According to PBE, BC8 Sn has a cell volume (16 atoms) of 533.0 Å³. According to MACE-MPA-0 (machine-learned potential), BaCu<sub>6</sub>Ga<sub>3</sub>Sr<sub>2</sub> (space group C2/m) has a unit-cell volume (24 atoms) of 532.9 Å³.